{"formula": "SrV2F6", "sg": "P-31m", "xc": "DFT (r2SCAN)", "volume of the conventional unit cell (Z = 1) [Å³]": 132.3}
{"formula": "Ca3Al4Zn2", "sg": "P-62m", "xc": "MACE-MPA-0 (machine-learned potential)", "conventional cell volume (Z = 1) [Å³]": 194.8}